r2SCAN predicts that Rb2K2RhO4 in C2/m, monoclinic has a net spin moment of 0.0 μB per atom.

As measured, CrB2 (P6/mmm) has a work function of 3.2 eV (298 K). PBEsol gives the AlB2-type CrB2(10-11) surface (3.9-Å-thick slab) a work function Φ of 5.2 eV.